Calculated properties

Calculations on triclinic sodium silver fluoride (NaAg2F6) (P1) with r2SCAN meta-GGA yield a volume of the conventional unit cell of 138.5 Å³ and a number of formula units Z of 1.